According to HSE06, Pr2Ta3O8Se2 (Pnnm) (remark: 4f levels left out) has a calculated band gap of 2.00 eV.
According to HSE06, the (10-10) surface of Y3NiGa3Si2 (P-62m) (17.6 Å film) has a calculated band gap of 0.00 eV.
According to r²SCAN, the Ca-Pd-In-Al compound CaPd4In2Al (R-3m) has a calculated band gap of 0.00 eV.
At the HSE06 level, TlNi2SbO6 (R3) shows a calculated band gap of 1.93 eV.
According to HSE06, ZnSO4 (Pnma) has a calculated band gap of 6.24 eV.
At the HSE12s level, Ga2B4AsSb5 (Pmm2) shows a calculated band gap of 0.36 eV.
At the HSE06 level, Pb3Hg3S2Te4 (P4mm) shows a calculated band gap of 0.00 eV.
At the PBEsol level, the (010) surface of Ti-W-Cu-Al compound Ti2WCu4Al (P21/m) (thickness t = 8.3 Å) shows a calculated band gap of 0.00 eV.